Computed values

Q: What does PBEsol give for In2AgSc (Fm-3m)?
A: The minimum optical phonon frequency ω_min at the Γ point (imaginary modes negative) is 89.25 cm-1.

Q: What does r2SCAN give for TiGaCuSe3 (Cmcm)?
A: The average partial charge on copper by Bader partitioning is 0.34 e, the average partial charge on gallium by Bader partitioning is 0.64 e, the average partial charge on titanium by Bader partitioning is 1.69 e and the average partial charge on selenium by Bader partitioning is -0.89 e.

Task: estimate the r2SCAN result for Rh5CoTa6 (Immm).
Answer: plasma frequency 5.70 eV, rms electron group velocity at E_F 5.16 ×10⁵ m/s, electrical resistivity times electron MFP 8.35 ×10⁻¹⁶ Ω m², smallest principal plasma frequency 4.94 eV, largest principal plasma frequency 6.13 eV and ρ × λ (best axis) 7.22 ×10⁻¹⁶ Ω m²

Task: estimate the r2SCAN+rVV10 result for the AgMg(110)–scandium nitride (001) interface.
Answer: interfacial distance 2.50 Å

Task: estimate the r2SCAN result for NaGe3AsP2 (Pmc21).
Answer: E_above_hull 3 meV per atom, E_coh 3.41 eV/atom and volumetric mass density 3.84 g/cm³

Task: estimate the r2SCAN result for HoRh2B2C (I4/mmm).
Answer: phonon energy ħω below which 50% of the resistivity ρ(77 K) arises 11 meV

Task: estimate the r2SCAN+D3(BJ) result for LuH2Cl (R-3m).
Answer: atomic volume 13.3 Å³/atom

Q: What does r2SCAN+rVV10 give for SnGaSr2N (P21/m)?
A: The position of the reflectivity dip is 620 nm and the reflectivity at the dip is 36 %.